Simulation summary

Q: What does SevenNet-0 (machine-learned potential) give for BaCaOTe in P6$_3$mc?
A: The elastic constant C44 is 16.98 GPa, the Poisson's ratio (Hill average) is 0.350, the longitudinal speed of sound in a polycrystal is 3.639 km/s, the transverse speed of sound in a polycrystal is 1.746 km/s and the elastic Debye temperature is 184.6 K.